Task: estimate the r2SCAN result for AuPd2Ca3 in P4/mmm, No. 123.
Answer: electronic density of states near the Fermi level (within about 0.2 eV) 0.377 states/eV per atom

Task: estimate the r2SCAN result for Mn3Te2Se2 in C2/m, No. 12.
Answer: ρλ figure of merit along the worst transport axis 63.6 ×10⁻¹⁶ Ω m²